First-principles data

According to DFT (r2SCAN), tetragonal CrBa$_2$O$_5$ [I4mm] has a hole mass (in the ab plane) of 4.7 m_e and a hole mass (along c) of 20 m_e.
At the DFT (r2SCAN) level, LiInSiO4 [Pnma] (at 300 K) shows a lattice thermal conductivity (a) of 3.3 W/(m K), a lattice thermal conductivity (b) of 4.5 W/(m K) and a lattice thermal conductivity (c) of 4.0 W/(m K).
According to DFT (r2SCAN), tetragonal Sn$_4$PtIr$_3$La$_2$ [P-4m2] has a density of states within about 0.4 eV of the Fermi level of 0.611 states/eV per atom.
At the r2SCAN+rVV10 with HSE06 band edges level, the point defect Sr$_{\mathrm{Th}}$ in orthorhombic ThSrBr$_6$ [Pmma] (at the defect's most favorable μ limit) (remark: further charges may be stable) shows a formation energy with Fermi level in mid gap of 0.77 eV.
According to DFT (r2SCAN), tetragonal PtNi$_8$ [I4/mmm] has a unscreened plasma energy of free electrons of 6.77 eV, a least unscreened plasma energy over polarisations of 6.67 eV, a plasmonic quality −ε1/ε2 at 633 nm of 0.69, a sunlight absorbed by an opaque piece of 26 %, a daylight through a 10 nm film of 19 % and a width of hyperbolic range of 0.00 eV.
According to r2SCAN with HSE06 band edges, the point defect v$_{\mathrm{I}}$ in laurionite-type PbOHI (in equilibrium with the host's decomposition products) has a formation energy with Fermi level in mid gap of 0.51 eV.
According to r2SCAN + spin-orbit coupling, holes in InSb2Se [C2/m] (remark: The undoped crystal's own electrons and holes change the coefficient by 10 μV/K or more up to 10¹⁹ per cm³ at 300 K, up to 10²⁰ at 600 K and up to 10²⁰ at 900 K, and the second set's often at heavier doping and lower temperature too. Those values hang on the overlap, and on giving electrons and holes the same relaxation time. r2SCAN can close a real gap. HSE06 gives these bands a gap of 0.17 eV) has a highest power factor over relaxation time (300 K) of 5.7 ×10¹⁰ W/(m K² s), a highest power factor over relaxation time (600 K) of 15 ×10¹⁰ W/(m K² s) and a highest power factor over relaxation time (900 K) of 22 ×10¹⁰ W/(m K² s).
According to r2SCAN+U, orthorhombic NiMnO$_3$H [Cmc2$_1$] has a mean on site force constant (Ni) of 221 N/m, a mean on site force constant (Mn) of 329 N/m, a mean on site force constant (O) of 263 N/m and a mean on site force constant (H) of 208 N/m.